Calculated properties

r²SCAN+rVV10 run on 4Hb-TaSe2, (0001) surface, top layer Se, then Ta finished: mean specific surface energy = 0.21 J/m², cleavage energy = 26.3 meV/Å^2, average isotropic surface stress (positive = tensile) = 0.0 N/m
DFT (r2SCAN) run on SrNi2Rh3 in P6/mmm, hexagonal, (10-11) surface, top layer SrRh2, then Ni and, on the other side, top layer Ni, then Rh finished: mean specific surface energy = 1.82 J/m², average isotropic surface stress (positive = tensile) = 1.4 N/m